## Pd8Au2Te (space group C2/m), (110) surface, 11.6 Å film
DFT (PBEsol) results
surface energy σ: 1.65 J/m2

## Nb2CoB2 (space group Immm)
r2SCAN meta-GGA results
Nb-4d N(EF) per eV per Nb atom: 0.49
Co-3d N(EF) per eV per Co atom: 0.90
B-2p N(EF) per eV per B atom: 0.11

## Sc3VO6 (space group R-3), Zr_{Sc} center, x_Zr = 16.7%
HSE06 hybrid DFT results
theoretical highest occupied to lowest unoccupied eigenvalue gap: 1.098 eV
cell spin magnetic moment: 5 μB
largest local magnetic moment (spin contribution): 2.571 μB

## ZrTaCo (space group Fmmm)
MGGAC results
density of states N(E) averaged over approximately EF ± 0.4 eV: 0.945 states/eV per atom

## Ti3O5 (trititanium pentaoxide) (space group C2/m)
r²SCAN+U results
B0: 152 GPa

## 2H-SnS2 (space group P-3m1), S on Sn's site, in the growth that favours it most
r²SCAN+rVV10 with HSE06 band edges results
remark: further charges may be stable
defect formation enthalpy with the Fermi energy at midgap: 1.77 eV

## KMnCrCl6 (space group P-31c)
r²SCAN+U+rVV10 results
shortest Cr–Cl distance: 2.36 Å
shortest Mn–Cl distance: 2.53 Å
shortest K–Cl distance: 3.07 Å

## R-3m KLaO2(0001) on Pmc21 AlInN2(010) [wurtzite (10-10)]
r²SCAN+rVV10 with HSE06 band edges results
valence-band edge of KLaO2 above that of AlInN2: 1.62 eV
conduction-band edge of KLaO2 above that of AlInN2: 4.24 eV